First-principles data

formula & space group & functional & result \\
\hline
rhombohedral AuCu$_6$Pd$_{12}$ & R$\bar{3}$, no. 148 & r2SCAN & number of 4d electrons per palladium atom in filled states 9.4; DOS-weighted average of E − E$_F$ over occupied Pd 4d states -2.51 eV; number of 3d electrons per copper atom in filled states 9.8; DOS-weighted average of E − E$_F$ over occupied Cu 3d states -2.01 eV; number of 5d electrons per gold atom in filled states 9.7; DOS-weighted average of E − E$_F$ over occupied Au 5d states -4.31 eV \\
monoclinic In$_2$Se$_5$ & C2/c, no. 15 & r2SCAN+rVV10 & number of 5s electrons per indium atom in filled states 1.0; band center ε_5s − E$_{VBM}$ of occupied In states -5.86 eV; number of 5p electrons per indium atom in filled states 1.5; number of 4p electrons per selenium atom in filled states 4.3; band center ε_4p − E$_{VBM}$ of occupied Se states -2.61 eV \\
Ag2HfF6 & P42/mnm & r2SCAN & number of 4d electrons per silver atom in filled states 10; band center ε_4d − E$_{VBM}$ of occupied Ag states -0.71 eV; number of 5d electrons per hafnium atom in filled states 1.4; band center ε_5d − E$_{VBM}$ of occupied Hf states -5.15 eV; number of 2p electrons per fluorine atom in filled states 5.6; band center ε_2p − E$_{VBM}$ of occupied F states -4.21 eV \\
rhombohedral Ag$_{17}$CaBa & R3m, no. 160 & r2SCAN & number of 5p electrons per barium atom in filled states 6.0; DOS-weighted average of E − E$_F$ over occupied Ba 5p states -13.98 eV; number of 4d electrons per silver atom in filled states 9.9; DOS-weighted average of E − E$_F$ over occupied Ag 4d states -4.84 eV \\
rhombohedral MoTl$_6$O$_{12}$ & R$\bar{3}$, no. 148 & r2SCAN & number of 2p electrons per oxygen atom in filled states 4.9; band center ε_2p − E$_{VBM}$ of occupied O states -2.07 eV \\
triclinic C$_{30}$H$_{30}$Gd$_2$N$_2$O$_{16}$ & P$\bar{1}$, no. 2 & r2SCAN+rVV10 & number of 4f electrons per gadolinium atom in filled states 7.1; band center ε_4f − E$_{VBM}$ of occupied Gd states -2.28 eV; number of 2p electrons per carbon atom in filled states 2.6; band center ε_2p − E$_{VBM}$ of occupied C states -4.51 eV; number of 2p electrons per oxygen atom in filled states 4.7; band center ε_2p − E$_{VBM}$ of occupied O states -2.83 eV \\
cubic Al$_{12}$NiLa$_4$ & Im$\bar{3}$m, no. 229 & r2SCAN & number of 3p electrons per aluminum atom in filled states 2.0; DOS-weighted average of E − E$_F$ over occupied Al 3p states -2.94 eV \\
hexagonal Sn$_2$Ni$_4$YCa & P$\bar{6}$m2, no. 187 & r2SCAN & number of 5p electrons per tin atom in filled states 3.3; DOS-weighted average of E − E$_F$ over occupied Sn 5p states -3.22 eV \\
Sc3Al5O12 & Ia-3d & r2SCAN & number of 3d electrons per scandium atom in filled states 1.1; band center ε_3d − E$_{VBM}$ of occupied Sc states -2.18 eV; number of 3p electrons per aluminum atom in filled states 0.7; band center ε_3p − E$_{VBM}$ of occupied Al states -3.26 eV; number of 2p electrons per oxygen atom in filled states 5.1; band center ε_2p − E$_{VBM}$ of occupied O states -2.02 eV \\
monoclinic C$_{26}$H$_{19}$N$_3$O$_6$ & C2, no. 5 & r2SCAN+rVV10 & number of 2p electrons per carbon atom in filled states 2.7; band center ε_2p − E$_{VBM}$ of occupied C states -4.90 eV; number of 1s electrons per hydrogen atom in filled states 0.7; band center ε_1s − E$_{VBM}$ of occupied H states -5.84 eV; number of 2p electrons per oxygen atom in filled states 4.7; band center ε_2p − E$_{VBM}$ of occupied O states -3.43 eV \\
Ce2ReAl3 & P63/mmc & r2SCAN & number of 5d electrons per cerium atom in filled states 2.4; DOS-weighted average of E − E$_F$ over occupied Ce 5d states -2.25 eV; number of 4f electrons per cerium atom in filled states 1.1; DOS-weighted average of E − E$_F$ over occupied Ce 4f states -0.53 eV; number of 5d electrons per rhenium atom in filled states 6.1; DOS-weighted average of E − E$_F$ over occupied Re 5d states -1.75 eV \\
LaSb & P4/mmm & r2SCAN+rVV10 & number of 5d electrons per lanthanum atom in filled states 2.1; number of 4f electrons per lanthanum atom in filled states 0.2; DOS-weighted average of E − E$_F$ over occupied La 4f states -1.61 eV; number of 5s electrons per antimony atom in filled states 1.6; DOS-weighted average of E − E$_F$ over occupied Sb 5s states -9.24 eV; number of 5p electrons per antimony atom in filled states 3.5 \\